Simulation summary

| compound | symmetry | theory | result |
|---|---|---|---|
| AuCsTeO5 | C2/m | r2SCAN | unit cell volume (32 atoms) 904.3 Å³ |
| CmSe2 | P4/nmm | r2SCAN | unit cell volume 143.0 Å³; number of atoms in the cell 6 |
| TiAgF6 | P-1 | r2SCAN | unit cell volume 110.8 Å³; number of formula units Z 1 |
| Ta3GeAs5 | C2 | PBEsol | unit cell volume 293.6 Å³; number of atoms in the cell 18 |
| Cd2La | P6/mmm | PBEsol | unit cell volume 75.93 Å³; number of atoms in the cell 3; volume per atom 25.31 Å³ |
| Sn7Si3 | Imm2 | PET-OMAD-S (machine-learned potential) | unit cell volume 477.6 Å³; number of formula units Z 2; volume per atom 23.88 Å³ |
| Rb2Cs3Br2Cl3 | I4/mmm | r2SCAN+rVV10 | unit cell volume 1364 Å³; number of formula units Z 4 |
| CoMg3Y3 | Fd-3m | r2SCAN | unit cell volume (Z = 16) 2847 Å³; volume per atom 25.42 Å³ |
| AlAg4Y3S8 | C2/m | r2SCAN+rVV10 | unit cell volume (32 atoms) 657.9 Å³; volume per atom 20.56 Å³ |
| PbGaCo3Mn3 | P4mm | optB86b-vdW | unit cell volume (Z = 1) 106.5 Å³; volume per atom 13.31 Å³ |
| CaC2-type yttrium dicarbide | - | PET-OMat-S (machine-learned potential) | unit cell volume (Z = 2) 83.73 Å³; volume per atom 13.96 Å³ |
| Mg2AcSi2 | P4/mmm | r2SCAN | unit cell volume (5 atoms) 114.8 Å³ |